Simulation summary

Al4NiPtY2 (space group Amm2) | DFT-r2SCAN | unscreened intraband plasma energy 3.90 eV | unscreened plasma energy (minimum over polarisation directions) 2.87 eV | lowest plasmon energy ħω_pl 15.32 eV | plasmonic quality factor −ε1/ε2 at 633 nm 0.07 | solar energy absorption of an opaque layer 45 % | luminous transmittance T_lum for a 10 nm thin film 24 %
Al4W (space group Cm), at 300 K | DFT-r2SCAN | median mean free path Λ of thermal energy carriers 34 nm | median group velocity vg of the heat carriers 3.4 km/s | median lifetime of heat-carrying phonons 9.4 ps
Ho5Ge3C (space group P63/mcm) | DFT-r2SCAN | L* value 72 | CIELAB a* -5 | CIELAB b* -1 | C* 5
AgCNO (space group R3m) | DFT-PBEsol (remark: without LO-TO splitting) | highest phonon wavenumber at q = 0 (without LO–TO splitting) 2186 cm⁻¹
N2Sc4SnZn (space group P-6m2) | DFT-r2SCAN | Sn 5p electron count per atom (filled states) 2.9 | DOS-weighted average of E − EF over occupied Sn 5p states -3.00 eV | N 2p electron count per atom (filled states) 4.2 | DOS-weighted average of E − EF over occupied N 2p states -4.21 eV
NaCrGe2O6 (space group C2/c) | r2SCAN + SOC | spin magnetisation 0.31 T
GaMo4Te8 (space group F-43m) | r2SCAN+rVV10 | net magnetic moment μ 0.08 Bohr magnetons per atom
Ca2MgO6Rh (space group C2/m) | DFT-r2SCAN | TCW -227 K
Be5Ni4Si2 (space group P-3m1) | DFT-PBEsol | average volume per atom 9.7 Å3/atom
EuOsSi2 (space group P2_1/m), (10-1) surface plane | DFT-r2SCAN | surface energy σ 1.65 J m-2
D03 Co3Fe, (100) surface plane, terminated by 2 Co over FeCo | DFT-r2SCAN | workfunction 3.91 eV
FeLi2O14P4V (space group P1) | r2SCAN+U | hole effective mass at 5 degrees from the crystallographic a direction 4.9 m_0 | effective hole mass 11° away from the [1−1−1] direction 22 m_0
Y2RuSn2 (space group C2/m) | DFT-r2SCAN | theoretical VBM–CBM gap 0.00 eV
AgBiCaS3 (space group P2_1/m) | r2SCAN shifted to the HSE06 gap + SOC | theoretical onset energy in excess of the band gap Eg 0.49 eV | direct absorption onset at α = 10 μm⁻¹ 2.27 eV | 589 nm absorption coefficient due to k-conserving transitions 4.1 per μm | photovoltaic efficiency limit of a 0.5 μm film from direct optical transitions 20.6 %
Be3Se4Zn (space group P-43m), free carriers (electrons) | HSE06 + SOC | S (300 K, doping 1e+18 cm⁻³) -489 μV/K | S (300 K, doping 1e+19 cm⁻³) -293 μV/K | S (300 K, doping 1e+20 cm⁻³) -117 μV/K | S (300 K, doping 1e+21 cm⁻³) -29 μV/K
N3NbSr2 (space group C2/c), niobium-site vanadium | r2SCAN with HSE06 band edges (remark: further charges may be stable) | FWHM at 300 K of the luminescence from hole capture by a centre of charge -1 0.43 eV
CuNi2Pd6 (space group Fmmm) | DFT-r2SCAN | E_above_hull 7 meV per atom | cohesive energy per atom 4.24 eV/atom | calculated density 10.98 g/cm^3
O4Rb4Ru (space group C2/m) | DFT-PBEsol | min. optical phonon freq. at Γ (imag. as negative) 73.41 cm⁻¹
C16H16N6O12 (space group P-1) | r2SCAN+rVV10 | E_above_hull 425 meV per atom | cohesive energy per atom 4.77 eV/atom | calculated density 1.67 g/cm^3
Zn5CdS2Se4 (space group P1) | optB88-vdW | directional harmonic mean hole mass ⟨1/mh*⟩⁻¹ 0.252 m_0
CdGdPd (space group P-62m), Mössbauer signal from 155Gd nuclei | DFT-r2SCAN | Gd Mössbauer isomer shift with respect to a source in SmPd3 0.28 mm/s | Gd quadrupole coupling constant 0.85 mm/s | principal component of the electric field gradient at the gadolinium site 1.93 ×10²¹ V/m² | ηQ(Gd) 0.80
InGa12Al6 (space group R-3m) | DFT-r2SCAN | L* value 94 | CIELAB a* 0.00 | CIELAB b* 1 | C* 1
Ni7O24P6Tl4 (space group Cm) | r2SCAN+U | C44 42.4 GPa | C55 39.0 GPa | C66 52.1 GPa | C15 -4.1 GPa | C25 2.5 GPa | C35 -6.6 GPa
CrF6 (space group R-3) | r2SCAN+rVV10 | conduction-band effective mass 7.00 m_0
AsCo2Hf4P (space group Pm) | DFT-r2SCAN | imaginary part of the interband dielectric function at 3 eV 13 | imaginary part of the interband dielectric function at 5 eV 12
S2Zr (space group R-3m), -1% biaxial strain in the (0001) plane | r2SCAN+D3(BJ) | min. optical phonon freq. at Γ (imag. as negative) 20.80 cm⁻¹
AsBa2I (space group R3m) | DFT-PBEsol | min. optical phonon freq. at Γ (imag. as negative) 51.78 cm⁻¹
NaMgBN2 (space group I-4m2) | HSE06+BSE | binding energy of the first direct exciton 1.156 eV | spectral position of the lowest-energy bright exciton 3.402 eV | refractive index at 589 nm including excitonic effects 1.893
NiRuSb2Ti2 (space group I-42d), free carriers (electrons) | HSE06 + SOC | S (600 K, doping 1e+18 cm⁻³) -620 μV/K | S (600 K, doping 1e+19 cm⁻³) -434 μV/K | S (600 K, doping 1e+20 cm⁻³) -243 μV/K | S (600 K, doping 1e+21 cm⁻³) -89 μV/K
Au7ZnAl2 (space group I4/mmm) | DFT-r2SCAN | real part ε1 of the complex permittivity for 633 nm light -21 | absorptive part ε2 of the complex permittivity for 633 nm light 8.6
CdHgTe2 (space group Cm), vacancy on the tellurium sublattice (V_Te), site 2a at 0.44 0 0.81 | r2SCAN+rVV10 with HSE06 band edges (remark: further charges may be stable) | (2+/0) defect level above the top of the valence band 0.39 eV | (2+/0) defect level below the bottom of the conduction band 0.34 eV
D03 Fe3Ga (space group Fm-3m), +2.25% shear strain between [001] and [110] | DFT-r2SCAN | min. optical phonon freq. at Γ (imag. as negative) 184.2 cm⁻¹